Calculated properties

[r²SCAN] PaTaO₅ (C2/c): computed least direct gap with spin-orbit coupling = 3.06 eV